Calculations on Zr4C2SbSe in P-6m2 with r²SCAN yield a ΔSC of 0.31 meV, a relative variation of the superconducting energy gap Δ of 83 %, a London penetration depth λL of 66 nm, a superconducting coherence length of 210 nm, an electronic specific heat coefficient γ including electron-phonon enhancement of 12 mJ/(K² mol of formula units) and an electronic density of states N(EF) for both spin directions of 0.40 per eV per atom.

With r²SCAN, we obtain for NbSn2 in Fddd a ΔSC of 1.2 meV, a relative variation of the superconducting energy gap Δ of 88 %, a London penetration depth λL of 93 nm, a superconducting coherence length of 32 nm, an electronic specific heat coefficient γ including electron-phonon enhancement of 8.8 mJ/(K² mol of formula units) and an electronic density of states N(EF) for both spin directions of 0.52 per eV per atom.

With r²SCAN, we obtain for LaRhSi2 in Cmcm a ΔSC of 0.66 meV, a relative variation of the superconducting energy gap Δ of 31 %, a London penetration depth λL of 56 nm, a superconducting coherence length of 110 nm, an electronic specific heat coefficient γ including electron-phonon enhancement of 7.4 mJ/(K² mol of formula units) and an electronic density of states N(EF) for both spin directions of 0.46 per eV per atom.

With PBEsol with spin–orbit coupling, we obtain for Sc4HfN4 in R-3m a ΔSC of 0.024 meV, a London penetration depth λL of 61 nm, a superconducting coherence length of 2900 nm, an electronic specific heat coefficient γ including electron-phonon enhancement of 9.9 mJ/(K² mol of formula units), an electronic density of states N(EF) for both spin directions of 0.35 per eV per atom and a plasma frequency of 3.8 eV.

Calculations on IrAuSn2 in P-3m1 with PBEsol with spin–orbit coupling yield a ΔSC of 0.076 meV, a London penetration depth λL of 39 nm, a superconducting coherence length of 1600 nm, an electronic specific heat coefficient γ including electron-phonon enhancement of 5.7 mJ/(K² mol of formula units), an electronic density of states N(EF) for both spin directions of 0.41 per eV per atom and a plasma frequency of 6.2 eV.

Calculations on PdTeI in P42/mmc with PBEsol with spin–orbit coupling yield a ΔSC of 0.062 meV, a London penetration depth λL of 63 nm, a superconducting coherence length of 1600 nm, an electronic specific heat coefficient γ including electron-phonon enhancement of 3.5 mJ/(K² mol of formula units), an electronic density of states N(EF) for both spin directions of 0.34 per eV per atom and a plasma frequency of 3.8 eV.

Calculations on Ir4SiP in P4/mmm with r²SCAN yield a ΔSC of 0.037 meV, a London penetration depth λL of 28 nm, a superconducting coherence length of 3200 nm, an electronic specific heat coefficient γ including electron-phonon enhancement of 12 mJ/(K² mol of formula units), an electronic density of states N(EF) for both spin directions of 0.61 per eV per atom and a plasma frequency of 8.5 eV.

With r²SCAN, we obtain for Ti2MnPt in P4/mmm a ΔSC of 0.17 meV, a relative variation of the superconducting energy gap Δ of 66 %, a London penetration depth λL of 51 nm, a superconducting coherence length of 370 nm, an electronic specific heat coefficient γ including electron-phonon enhancement of 9.1 mJ/(K² mol of formula units) and an electronic density of states N(EF) for both spin directions of 0.64 per eV per atom.

Calculations on Hf4CN3 in Pm-3m with r²SCAN yield a ΔSC of 0.84 meV, a relative variation of the superconducting energy gap Δ of 51 %, a London penetration depth λL of 34 nm, a superconducting coherence length of 150 nm, an electronic specific heat coefficient γ including electron-phonon enhancement of 8.1 mJ/(K² mol of formula units) and an electronic density of states N(EF) for both spin directions of 0.26 per eV per atom.

Calculations on HfNb15 in Pm-3m with PBEsol with spin–orbit coupling yield a ΔSC of 2.9 meV, a relative variation of the superconducting energy gap Δ of 16 %, a London penetration depth λL of 42 nm, a superconducting coherence length of 14 nm, an electronic specific heat coefficient γ including electron-phonon enhancement of 140 mJ/(K² mol of formula units) and an electronic density of states N(EF) for both spin directions of 1.48 per eV per atom.

With PBEsol with spin–orbit coupling, we obtain for NiAs-type palladium antimonide a ΔSC of 0.13 meV, a relative variation of the superconducting energy gap Δ of 79 %, a London penetration depth λL of 37 nm, a superconducting coherence length of 890 nm, an electronic specific heat coefficient γ including electron-phonon enhancement of 3.2 mJ/(K² mol of formula units) and an electronic density of states N(EF) for both spin directions of 0.44 per eV per atom.

Calculations on ζ-Fe2N-type ditungsten carbide with r²SCAN yield a ΔSC of 1.1 meV, a relative variation of the superconducting energy gap Δ of 24 %, a London penetration depth λL of 52 nm, a superconducting coherence length of 57 nm, an electronic specific heat coefficient γ including electron-phonon enhancement of 5.9 mJ/(K² mol of formula units) and an electronic density of states N(EF) for both spin directions of 0.47 per eV per atom.

With PBEsol, we obtain for Sc5Co4Si10 in P4/mbm a ΔSC of 0.35 meV, a relative variation of the superconducting energy gap Δ of 90 %, a London penetration depth λL of 84 nm, a superconducting coherence length of 130 nm, an electronic specific heat coefficient γ including electron-phonon enhancement of 30 mJ/(K² mol of formula units) and an electronic density of states N(EF) for both spin directions of 0.43 per eV per atom.

With r²SCAN, we obtain for Nb2CTeS in P3m1 a ΔSC of 0.18 meV, a relative variation of the superconducting energy gap Δ of 44 %, a London penetration depth λL of 130 nm, a superconducting coherence length of 250 nm, an electronic specific heat coefficient γ including electron-phonon enhancement of 4.7 mJ/(K² mol of formula units) and an electronic density of states N(EF) for both spin directions of 0.27 per eV per atom.

With r²SCAN, we obtain for Y2NiRu3 in R-3m a ΔSC of 0.17 meV, a relative variation of the superconducting energy gap Δ of 150 %, a London penetration depth λL of 70 nm, a superconducting coherence length of 350 nm, an electronic specific heat coefficient γ including electron-phonon enhancement of 9.0 mJ/(K² mol of formula units) and an electronic density of states N(EF) for both spin directions of 0.43 per eV per atom.

With r²SCAN, we obtain for MnP-type molybdenum monoarsenide in Pnma a ΔSC of 0.19 meV, a relative variation of the superconducting energy gap Δ of 58 %, a London penetration depth λL of 79 nm, a superconducting coherence length of 240 nm, an electronic specific heat coefficient γ including electron-phonon enhancement of 3.7 mJ/(K² mol of formula units) and an electronic density of states N(EF) for both spin directions of 0.53 per eV per atom.